Calculated properties

Compound, Symmetry, Functional, Remark, Result
Be₄Se₃O, "P4̄3m, no. 215", SevenNet-0 (machine-learned potential), -, unit cell volume (8 atoms) 114.2 Å³
TaWGe₂, "P4/mmm, no. 123", PBE, -, unit cell volume (4 atoms) 70.61 Å³; volume per atom 17.65 Å³
Mn2Sb3O5I3, P-1, r2SCAN+U+rVV10, -, volume of the conventional unit cell (Z = 2) 599.0 Å³; volume per atom 23.04 Å³
NaGaSe2, I-42d, PBEsol, -, conventional cell volume 417.1 Å³; number of atoms in the cell 16; volume per atom 26.07 Å³
Ca₇ZnSn₁₆O₄₀, "Fmm2, no. 42", HSE06, -, unit cell volume 3592 Å³; number of formula units Z 4
L10 MnNi, "P4/mmm, no. 123", r²SCAN, doubtful: it relaxed to a cell whose proportions differ from the given one's by over 8%, volume of the unit cell 24.08 Å³; number of atoms in the cell 2
TiNbCu, "I4mm, no. 107", r2SCAN+rVV10, -, volume of the unit cell 92.46 Å³; number of atoms in the cell 6; volume per atom 15.41 Å³
Cd₃₁TeSe₂₄S₈, "Cm, no. 8", HSEsol, -, volume of the unit cell 3489 Å³; number of atoms in the cell 128